Calculated properties

YRh2As2 (P4/nmm), (100) surface, 8.3 Å film by AM05 => density of electronic states g(E) within roughly 0.2 eV on either side of the Fermi level 0.583 states/eV per atom
alpha-Sn (Fd-3m), +0.5% biaxial strain in the (110) plane by mBEEF => density of electronic states g(E) within roughly 0.2 eV on either side of the Fermi level 0.048 states/eV per atom, energy relative to the unstrained structure 0.379 meV/atom, average in-plane stress (tensile positive) 0.367 GPa
rhombohedral Hf2IrGa3 (R-3m) by HSE => density of electronic states g(E) within roughly 0.2 eV on either side of the Fermi level 0.361 states/eV per atom
B19 MoRh (Pmma), +4.5% shear strain between [100] and [001] by MS-PBEl => density of electronic states g(E) within roughly 0.2 eV on either side of the Fermi level 0.723 states/eV per atom, mean magnitude of the group velocity on the Fermi surface 5.122 10⁵ m/s, energy relative to the unstrained structure 11.97 meV/atom, σ_shear 5.896 GPa